[r2SCAN] tetragonal Fe3Ag3Au2 intermetallic (P4/mmm) (remark: the magnetic order is undecided): net spin moment = 0.00 μB per atom
[r2SCAN] triclinic Cs4CuGe2O7 (P-1): energy above the convex hull = 11 meV per atom, cohesion energy = 4.17 eV atom⁻¹, theoretical density = 4.59 g/cm³